Calculations on C$_{2}$PCl$_{9}$ (space group R$\bar{3}$m) with r2SCAN+rVV10 yield a nearest neighbours (C–Cl) of 1.77 Å, a nearest neighbours (C–P) of 2.01 Å and a nearest neighbours (P–Cl) of 2.05 Å.

With DFT (PBEsol), we obtain for Na$_{3}$Ag$_{3}$As$_{2}$ (space group R$\bar{3}$m) a volume of 22.6 Å³ per atom.

With DFT (PBEsol), we obtain for CaAg$_{4}$P$_{2}$ (space group Cmmm) (+1.6% biaxial strain in the (001) plane, other dimensions held) a lowest optical phonon at the zone centre (negative if imaginary) of 69.28 cm⁻¹.

Calculations on RbTlWCl$_{6}$ (space group P$\bar{3}$1c) with r2SCAN+U+rVV10 yield an energy above hull of 97 meV/atom and a density of 4.08 g/cm³.